CoTiF$_6$ [R$\bar{3}$, no. 148], T = 600 K; r2SCAN+U; median mean free path of heat-carrying phonons: 4.2 nm; thermal-conductivity-weighted median phonon group velocity: 2.7 km s⁻¹; median relaxation time of heat-carrying phonons: 1.5 ps
SrCa2As2 [P-3m1], at 600 K; r2SCAN+rVV10; median mean free path of heat-carrying phonons: 12 nm; thermal-conductivity-weighted median phonon group velocity: 2.5 km s⁻¹; median relaxation time of heat-carrying phonons: 4.3 ps
Fe(IO3)3 [P63], at 600 K; DFT (r2SCAN); median mean free path of heat-carrying phonons: 7.7 nm; thermal-conductivity-weighted median phonon group velocity: 1.8 km s⁻¹; median relaxation time of heat-carrying phonons: 3.8 ps
delafossite AgScO$_2$ [R$\bar{3}$m, no. 166], T = 300 K; DFT (r2SCAN); median mean free path of heat-carrying phonons: 50 nm; thermal-conductivity-weighted median phonon group velocity: 4.0 km s⁻¹; median relaxation time of heat-carrying phonons: 12 ps